DFT results

C₃H₁₀I₃NO₃Pb in C2
functional: r2SCAN+rVV10
elastic stiffness constant C11: 22.6 GPa
elastic stiffness constant C12: 13.9 GPa
elastic stiffness constant C13: 7.8 GPa
elastic stiffness constant C22: 38.0 GPa
elastic stiffness constant C23: 7.9 GPa
elastic stiffness constant C33: 22.0 GPa

Ta₃In in P4/mmm
functional: SOGGA
elastic modulus C13: 130.3 GPa
elastic modulus C33: 228.5 GPa
elastic modulus C44: 109.3 GPa
polycrystalline Poisson's ratio ν (Hill average): 0.293
polycrystalline longitudinal elastic wave velocity v_l: 4.386 km/s
transverse acoustic velocity v_T in polycrystalline form: 2.373 km/s

monoclinic LaNbO₄(221̄)/cubic AlP(111)A junction, lattice match 2
functional: r2SCAN+rVV10
work of interfacial separation: 1.60 J/m^2
shortest film–substrate distance: 1.78 Å
dipole-induced potential shift at the interface: -0.507 eV

Sr₂TaNbF₁₄ in Pm, -0.75% biaxial strain in the (001) plane
functional: r²SCAN
remark: without LO-TO splitting
top zone-centre optical mode: 662 cm^-1

CuMg₂IrO₆ in P2₁/c
functional: r2SCAN+U
energy above hull (E_hull): 47 meV/atom
mass per unit volume: 6.41 g/cm³
spin-orbit-corrected formation energy per atom: -1.690 eV atom⁻¹

Cr2S3 in P-31c
functional: r2SCAN shifted to the HSE06 gap
zero-frequency electronic refractive index: 3.29
electronic contribution to the dielectric constant: 10.8
refractive index at a wavelength of 589 nm: 4.00
birefringence in the long-wavelength limit: 0.022
birefringence at 589 nm: 0.003
E_onset (direct absorption, α = 1/μm): 1.38 eV

Ni₂F₅ in C2/m
functional: HSE06
theoretical E_g^dir: 2.22 eV

Nb₂Rh₅Si in Pbam
functional: r²SCAN
imaginary part of the interband dielectric function at 3 eV: 34
imaginary part of the interband dielectric function at 5 eV: 11

CaNiSi in P2₁3
functional: r²SCAN
real part of the dielectric function at 633 nm: -2.5
imaginary part of the dielectric function at 633 nm: 20

C49 zirconium disilicide
functional: r²SCAN
bulk modulus K: 130 GPa

Bi₁₂NiO₂₀ in I23
functional: r²SCAN
DOS at the Fermi level (SOC included): 0.06 per eV per atom

SrCa₂WN₄ in Pmn2₁
functional: r²SCAN
B: 76.4 GPa

Sc₄Ru₃Ga in R3̄m
functional: r2SCAN+rVV10, from the Fermi surface
average Drude plasma frequency: 3.89 eV

BaNi(SO₄)₂ in C2/m
functional: r2SCAN+U
bulk modulus K: 57 GPa

diiron silicide in P4/mmm, osmium on the iron site (next to 12 Fe and 2 Si), 1 in 16
functional: PBEsol+DMFT
maximum dynamically screened moment of a d shell in the paramagnetic state: 2.203 μB
maximum short-time (τ = 0) d-shell moment: 2.556 μB

Y₈RuAl₃ in P6₃mc
functional: r²SCAN
atomic volume: 26 Å³ per atom